First-principles data

## CuAuS (Cmcm, No. 63)
DFT (r2SCAN) results
unit cell volume (Z = 4): 222.6 Å³

## SnInNiLi (F4̄3m, No. 216)
DFT (r2SCAN) results
unit cell volume (Z = 4): 265.0 Å³

## diamond cubic elemental silicon (Fd3̄m, No. 227)
DFT-PBE results
unit cell volume: 163.5 Å³
number of atoms in the cell: 8

## Mg5NbO6 (C2/m)
AM05 results
unit cell volume (24 atoms): 239.5 Å³

## FeMn₂S₃ (I4/mmm, No. 139)
DFT (r2SCAN) results
unit cell volume: 200.6 Å³
number of atoms in the cell: 12

## Zr₅C₄N (Immm, No. 71)
DFT-PBEsol results
unit cell volume: 250.2 Å³
number of formula units Z: 2

## Ta₂SrN₄ (Cmcm, No. 63)
r2SCAN+rVV10 results
unit cell volume (28 atoms): 348.6 Å³

## AgMn₆GeN₂ (P4/mmm, No. 123)
DFT (r2SCAN) results
unit cell volume (Z = 1): 129.7 Å³

## Ta3Mo5 (Imm2)
DFT (r2SCAN) results
unit cell volume (16 atoms): 263.1 Å³
volume per atom: 16.45 Å³

## NbSc₃₀GdTe₁₆S₃₂ (P1, No. 1)
r2SCAN+rVV10 results
unit cell volume: 1992 Å³
number of atoms in the cell: 80

## CoSrO₆Cl (P312, No. 149)
PBEsol+U results
unit cell volume (9 atoms): 105.5 Å³
volume per atom: 11.72 Å³

## rock-salt CdS (Fm-3m)
MS2 results
unit cell volume: 161.7 Å³
number of formula units Z: 4

## AcZnI (P-3m1)
r2SCAN+rVV10 results
unit cell volume (Z = 2): 210.1 Å³

## PbSi₃C₃Sn (Pm, No. 6)
hybrid DFT (HSE06) results
unit cell volume (8 atoms): 124.3 Å³

## ZrO2 (P42/nmc)
DFT-PBE results
unit cell volume (6 atoms): 69.41 Å³

## CsNaLi6Si8O20 (C2/m)
r2SCAN+rVV10 results
unit cell volume: 1866 Å³
number of formula units Z: 4

## Ru₃Ta₂ (Fmmm, No. 69)
optB88-vdW results
unit cell volume: 317.5 Å³
number of atoms in the cell: 20

## CuBaGe (P6₃/mmc, No. 194)
DFT-PBEsol results
unit cell volume (6 atoms): 150.0 Å³

## NiF₃ (nickel(III) fluoride) (P312, No. 149)
hybrid DFT (HSE06) results
unit cell volume (8 atoms): 84.80 Å³
volume per atom: 10.60 Å³

## Ni (nickel) (Fd3̄m, No. 227)
DFT (LDA) results
unit cell volume: 253.0 Å³
number of atoms in the cell: 24

## CuSnO2 (Imma)
PET-OMat-S (machine-learned potential) results
unit cell volume: 296.1 Å³
number of atoms in the cell: 16

## FeMnYGe₂ (I4̄m2, No. 119)
DFT (r2SCAN) results
unit cell volume (Z = 2): 172.0 Å³
volume per atom: 17.20 Å³

## GaAlTe₃ (Cc, No. 9)
hybrid DFT (HSE06) results
unit cell volume: 649.8 Å³
number of atoms in the cell: 20
volume per atom: 32.49 Å³

## Sn₂ZnMgO₆ (Cm, No. 8)
MACE-MPA-0 (machine-learned potential) results
unit cell volume (20 atoms): 256.6 Å³